Simulation summary

formula  space group  theory  result
tetragonal KAl5P4Te2  I-4m2  r2SCAN  net moment per formula unit 0.00 μB
orthorhombic KXeTeF7  Cmcm  r2SCAN  total magnetic moment per formula unit 0.00 μB